Task: estimate the r²SCAN result for ScPdPt [Cmcm].
Answer: size of the Pd NMR quadrupolar coupling C_Q 113 MHz and highest NQR transition frequency for Pd 32.3 MHz